Calculated properties

Compound  Space group  Theory  Unit-cell volume (32 atoms) [Å³]
Zn7SnS4Se4  Cmmm  PBEsol  572.8